Simulation summary

1. Cu2CdGeTe2S2 (C2), Ni on Cu's site: r2SCAN with HSE06 band edges (+/0) donor level above the valence band 0.55 eV, (+/0) donor level below the conduction band 0.49 eV
2. CuHg2GaS4 (I-4), Ga on Cu's site: r2SCAN with HSE06 band edges (remark: further charges may be stable) (2+/+) double donor level above the valence band 0.96 eV, (2+/+) double donor level below the conduction band 0.02 eV, (+/0) donor level above the valence band 0.97 eV, (+/0) donor level below the conduction band 0.00 eV